Simulation summary

compound  space group  system  functional  remark  E_vac − E_CBM [eV]
BaNi(SO4)2  C2/m  (100) surface, ending in O over O, from the bulk band edges  DFT-HSE06  -  3.08
Cu2BaGeS4 (10-10) surface  P3121, No. 152  outermost layer S, subsurface S and BaCu, from the bulk band edges  DFT-HSE06  -  2.84
thallium hexachloroplatinate (Tl2PtCl6)  Fm-3m, No. 225  (331) slab, outermost layer 2 Cl (out of TlCl3), subsurface TlCl (out of TlCl3) and Pt, from the bulk band edges  r²SCAN+rVV10  -  5.58
SnZrS3  Pnma  (010) surface, 7.4 Å film  DFT-r2SCAN  -  4.38
tin(IV) fluoride (SnF4)  I41/amd, No. 141  (101) slab, outermost layer F, subsurface F and 2 F, from the bulk band edges  DFT-HSE06  -  6.42
ordered Mg0.5Cd0.5SiAs2 (001) surface  I-4, No. 82  outermost layer half a layer of As, subsurface MgSi, from the bulk band edges  DFT-HSE06  -  3.85
Ag3InP2O8 (110) surface  C2/m, No. 12  outermost layer AgO (out of AgPO), subsurface P (out of AgPO) and 2 O, from the bulk band edges  DFT-r2SCAN  -  4.80
Cu2CdSnTe3S  Cm  (110) surface, ending in half a plane of Cd over Te, from the bulk band edges  DFT-HSE06  -  4.46
high-temperature lanthanum borate (001) surface  -  outermost layer 2 O, subsurface La, from the bulk band edges  DFT-r2SCAN  -  1.02
Na(CH4ON2)Cl·H2O  C2  (20-1) surface, ending in H over HCl, from the bulk band edges  r²SCAN+rVV10  -  1.51
Bi2NdO4Cl (102) surface  P4/mmm, No. 123  outermost layer O, subsurface O and Bi, from the bulk band edges  DFT-r2SCAN  4f levels left out  4.29
BaCuAs (barium copper arsenide)  P213, No. 198  (001) slab, 16.5 Å thick film  AM05  -  1.64
CuAlTeS  Cc  (110) surface, ending in Te over Al, from the bulk band edges  DFT-HSE06  -  3.41
chalcopyrite BeSiAs2  I-42d  (110) surface, ending in BeSiAs2 over BeSiAs2, from the bulk band edges  DFT-HSE06  -  3.90
Ba2YFe3O8 (barium yttrium iron oxide)  P4/mmm, No. 123  (101) slab, outermost layer O, subsurface YFeO, from the bulk band edges  DFT-HSE06  -  2.56
CeNI  -  sheet  PBEsol+U  -  4.72
ilmenite magnesium titanate (10-14) surface  -  outermost layer O, subsurface 2 O, from the bulk band edges  DFT-HSE06  -  3.10
BiSF  -  O_S defect in a sheet, O doping level: 8.33%  HSEsol  doubtful  4.96
zirconium trisulfide (ZrS3)  Cmcm, No. 63  (130) slab, outermost layer S, subsurface S and ZrS, from the bulk band edges  DFT-HSE06  -  4.47
Ba2LaFe3O9 (barium lanthanum iron oxide)  P-3m1, No. 164  (10-11) slab, outermost layer half a layer of FeO2, subsurface BaO, from the bulk band edges  DFT-r2SCAN  -  4.12
ordered Cd0.875Zn0.125Te (100) surface  F-43m, No. 216  outermost layer half a layer of Cd, subsurface 4 Te, from the bulk band edges  DFT-HSE06  -  3.88
BaZnMnF6 (barium zinc manganese fluoride)  P312, No. 149  (11-20) slab, outermost layer F, subsurface F and F, from the bulk band edges  r²SCAN+U  -  2.29
chalcopyrite silver gallium telluride (001) surface  -  outermost layer half a layer of Te, subsurface AgGa, from the bulk band edges  r²SCAN+rVV10  -  4.00
La3MnGaS7 (lanthanum manganese gallium sulfide)  P63, No. 173  (11-20) slab, outermost layer La, subsurface LaS2, from the bulk band edges  DFT-r2SCAN  -  1.90
ordered AlSb0.125As0.875 (100) surface  F-43m, No. 216  outermost layer half a layer of Al, subsurface 4 As, from the bulk band edges  DFT-HSE06  -  4.04
lanthanum diarsenide (LaAs2)  P21/c, No. 14  (10-2) slab, outermost layer As, subsurface LaAs, from the bulk band edges  DFT-HSE06  -  4.10
KInSbH  R3m  (11-20) surface, 11.3 Å film  HISS  -  2.49
BaNi4O8 (barium nickel oxide)  R-3m, No. 166  (01-15) slab, outermost layer 2 O, subsurface BaNi2, from the bulk band edges  DFT-r2SCAN  -  3.90
Mn2ZrWO8 (manganese zirconium tungsten oxide)  Cmmm, No. 65  (010) slab, 10.5 Å thick film  DFT-PBEsol  not the ground state  5.75
Fr2ThI6 (francium thorium iodide)  P-3m1, No. 164  (10-10) slab, 21.8 Å thick film  DFT-r2SCAN  -  2.33
C14H18Cu2N2O14  P-1  (010) surface, ending in H (out of HO) over CH (out of CuCHO), 2 H, C, HO2N, 2 H, ON (out of HO2N), C, half a plane of H and CuCHO, from the bulk band edges  DFT-HSE06  -  2.95
LaCuOS  P4/nmm  (101) surface, ending in S over CuO, from the bulk band edges  DFT-r2SCAN  -  2.53